r2SCAN predicts that tetragonal ordered In0.5Al0.5Te (I4/mcm) has a cell volume V (16 atoms) of 501.0 Å³. PBEsol gives trigonal Al4Ga4N5As3 (P3m1) a cell volume V (Z = 1) of 231.3 Å³. HISS predicts that trigonal In2AgAuPd (P3m1) has a cell volume (5 atoms) of 99.98 Å³ and a volume per atom of 20.00 Å³. PBEsol predicts that ScInO3 (R3c) has a unit cell volume (hexagonal axes, 30 atoms) of 365.9 Å³ and a volume per atom of 12.20 Å³.